crystal & space group & method & result \\
\hline
GdNiSb & F-43m & r²SCAN + SOC & Gd orbital magnetic moment (spin quantization axis along [1 −1 1]) 0.004 Bohr magnetons; Ni orbital magnetic moment (spin quantization axis along [1 −1 1]) 0.008 Bohr magnetons; Gd orbital magnetic moment (spin quantization axis along [110]) 0.003 Bohr magnetons; Ni orbital magnetic moment (spin quantization axis along [110]) 0.003 Bohr magnetons \\
IrNi2Pd & Pmmm & r²SCAN + SOC & Ni orbital moment for magnetization along the b axis 0.049 Bohr magnetons \\